{"compound": "ZnAs2O4 (zinc metaarsenite)", "space_group": "#14", "method": "r2SCAN+rVV10", "elastic tensor component C11 [GPa]": 89.2, "elastic tensor component C12 [GPa]": 30.1, "elastic tensor component C13 [GPa]": 17.5, "elastic tensor component C22 [GPa]": 73.6, "elastic tensor component C23 [GPa]": 18.5, "elastic tensor component C33 [GPa]": 68.3}
{"compound": "Ta4Co4Si7", "space_group": "#139", "method": "DFT (r2SCAN)", "cell volume per atom [Å^3/atom]": 12.7}
{"compound": "NbNi2Te3", "space_group": "#11", "method": "r2SCAN+rVV10", "calculated band gap including spin-orbit coupling [eV]": 0.00}
{"compound": "(NO)(BrF4)", "space_group": "#108", "method": "hybrid DFT (HSE06)", "calculated minimum vertical gap between the valence and conduction bands [eV]": 3.33, "calculated band gap including spin-orbit coupling [eV]": 3.34}
{"compound": "ordered Cs0.4Rb0.6Cl", "space_group": "#12", "method": "r2SCAN+rVV10", "electron effective mass [m_e]": 0.47}
{"compound": "RbK3P2O7", "space_group": "#20", "method": "DFT (r2SCAN)", "m_h* (∥ b) [m_e]": 11, "hole eff. mass (a direction) [m_e]": 16, "c-axis hole effective mass [m_e]": 39}
{"compound": "Sc2Au", "space_group": "Pnma", "method": "DFT (r2SCAN)", "calculated energy band gap [eV]": 0.00}
{"compound": "P42/mnm TiO2(110) on P-1 In4Sn3O12(01-1)", "method": "r2SCAN+rVV10 with HSE06 band edges", "valence band offset E_v(TiO2) − E_v(In4Sn3O12) [eV]": 0.162, "conduction band offset E_c(TiO2) − E_c(In4Sn3O12) [eV]": 0.756}
{"compound": "TiO2(B)", "space_group": "C2/m", "system": "+1% uniaxial strain along [100]", "method": "DFT (r2SCAN)", "electron effective mass [m_e]": 2.15, "measured": "unstrained TiO2 (anatase, I41/amd): electron mass = 1 m_e (single crystal)"}
{"compound": "BeCd3STe3", "space_group": "R3m", "method": "DFT (r2SCAN)", "cell volume per atom [Å^3/atom]": 29.4}
{"compound": "Fe5Co2Al7", "space_group": "P2/m", "system": "double counting: fixed, bands: r2scan, kelvin: 600", "method": "r2SCAN+DMFT at 600 K with a fixed double counting", "relative DMFT spectral weight of the magnetic ions at the poorer gap edge (taken as 0 for no gap or a gap set by a wide band) [%]": 0.00}
{"compound": "SrIn2", "space_group": "#194", "method": "DFT (r2SCAN)", "relative increase in electrical resistivity with temperature at 300 K [% per K]": 0.35, "77 K resistivity [μΩ·cm]": 8.8, "current-weighted electron mean free path at 300 K [nm]": 33, "Drude momentum relaxation time at 300 K [fs]": 44, "electronic contribution to the thermal conductivity at 300 K (Wiedemann–Franz law) [W/m·K]": 17, "plasma energy ħω_p [eV]": 1.6}
{"compound": "InGaZnO4 (IGZO)", "space_group": "#160", "system": "at 5 GPa", "method": "DD-r2SCANH", "calculated minimum direct energy gap [eV]": 4.193, "measured": "InGaZnO4 (R-3m) at ambient pressure: band gap = 3.5 eV (single crystal)"}
{"compound": "RuSeS", "space_group": "#43", "method": "DFT (r2SCAN)", "bulk-to-shear modulus ratio": 1.51, "P-wave velocity V_P [km s⁻¹]": 6.40, "transverse wave speed c_T [km s⁻¹]": 3.79, "Debye sound velocity v_D [km s⁻¹]": 4.20, "θ_D [K]": 487, "minimal lattice thermal conductivity (k_min) [W/m·K]": 1.2}
{"compound": "monoclinic gallium(III) oxide", "system": "complex of a Hf-on-Ga substitution and a Li-on-Ga substitution", "method": "hybrid DFT (HSE06)", "transition level ε(2+/+) measured from the VBM [eV]": 0.66, "transition level ε(2+/+) measured down from the CBM [eV]": 3.52, "transition level ε(+/0) measured from the VBM [eV]": 0.85, "transition level ε(+/0) measured down from the CBM [eV]": 3.33, "transition level ε(0/−) measured from the VBM [eV]": 1.15, "transition level ε(0/−) measured down from the CBM [eV]": 3.03}
{"compound": "chalcopyrite ZnGeP2", "space_group": "I-42d", "method": "hybrid DFT (HSE06)", "lowest ω_opt(Γ) (< 0 if imaginary) [cm-1]": 99.89}
{"compound": "Cu2MnGeS4", "space_group": "I-42m", "method": "hybrid DFT (HSE06)", "calculated minimum vertical gap between the valence and conduction bands [eV]": 1.92, "measured": "Cu2MnGeS4 (Pmn21): band gap = 1.9 eV"}
{"compound": "C18H34CoN4O14", "space_group": "#2", "method": "r2SCAN+rVV10", "avg. spin mag. moment per Co (own + induced) [μB]": 3}
{"compound": "LiH2AsO4 (lithium dihydrogen arsenate)", "space_group": "#33", "method": "DFT (r2SCAN)", "mean Bader charge on lithium atoms [e]": 0.91, "mean Bader charge on hydrogen atoms [e]": 0.67, "mean Bader charge on arsenic atoms [e]": 2.84, "mean Bader charge on oxygen atoms [e]": -1.27}
{"compound": "C26H32N4O8Zn", "space_group": "#2", "method": "r2SCAN+rVV10", "elastic tensor component C11 [GPa]": 30.6, "elastic tensor component C12 [GPa]": 10.6, "elastic tensor component C13 [GPa]": 17.1, "elastic tensor component C22 [GPa]": 59.4, "elastic tensor component C23 [GPa]": 14.7, "elastic tensor component C33 [GPa]": 18.5}
{"compound": "(H3O)HSO4 (hydronium bisulfate)", "space_group": "#14", "method": "r2SCAN+rVV10", "elastic tensor component C46 [GPa]": -1.6}
{"compound": "Ca2TeO5", "space_group": "#15", "system": "at 300 K", "method": "DFT (r2SCAN)", "cutoff frequency for 50% of the phonon heat transport in 100 nm grains [cm-1]": 83, "cutoff frequency for 90% of the phonon heat transport in 100 nm grains [cm-1]": 317}
{"compound": "Li2RhSi2", "space_group": "R-3m", "method": "DFT (r2SCAN)", "interband imaginary permittivity ε″ at 3 eV": 12, "interband imaginary permittivity ε″ at 5 eV": 9.3}
{"compound": "R-3m Ca2PI(0001) on P-3m1 HfS2(0001)", "method": "r2SCAN+rVV10", "interfacial work of separation [J m⁻²]": 0.14, "minimum distance across the interface d_min [Å]": 3.65, "interfacial dipole shift [eV]": -0.28}